According to HSE06, triclinic MoSb₂O₆(001) surface (space group P1̄) (top layer 4 O, then 4 Sb, from the bulk band edges) has an E_vac − E_VBM of 7.65 eV. According to r2SCAN+rVV10, trigonal CaMg₂Bi₂(0001) surface (space group P3̄m1) (top layer half a layer of Ca, then Bi, from the bulk band edges) has an E_vac − E_VBM of 2.43 eV. At the r2SCAN level, monoclinic MgGa₂TeO₆(111̄) surface (space group C2/c) (top layer GaO, then MgO, from the bulk band edges) shows an E_vac − E_VBM of 6.34 eV. According to r2SCAN, monoclinic Sr₂As₇I(111) surface (space group P2₁/m) has an E_vac − E_VBM of 4.89 eV. According to r2SCAN, yavapaiite-type BaGe(PO₄)₂(112̄) surface (space group C2/m) has an E_vac − E_VBM of 7.56 eV. At the HSE06 level, the (111) surface of Ca5CuO6 (space group C2/m) (ending in Ca2O2 over CaCuO2, from the bulk band edges) shows an E_vac − E_VBM of 4.48 eV. According to HSE06, the (01-18) surface of GaAlSb2 (space group R3m) (ending in GaAlSb2 over GaAlSb2, from the bulk band edges) has an E_vac − E_VBM of 4.98 eV. At the HISS level, rhombohedral CsLaSTe(112̄0) surface (space group R3m) (8.9-Å-thick slab) shows an E_vac − E_VBM of 4.76 eV. According to r2SCAN+rVV10, antifluorite dipotassium telluride(110) surface (top layer K₂Te, then K₂Te, from the bulk band edges) has an E_vac − E_VBM of 4.45 eV. At the r2SCAN level, the (001) surface of YAuTe2 (space group P-421m) shows an E_vac − E_VBM of 4.98 eV. According to HISS+SOC, the (100) surface of KHBr2 (space group I4/mcm) (7.3 Å film) has an E_vac − E_VBM of 7.89 eV. At the HSE06 level, cubic LaInF₆(100) surface (space group Fm3̄m) (top layer F, then LaInF₄, from the bulk band edges) shows an E_vac − E_VBM of 11.34 eV.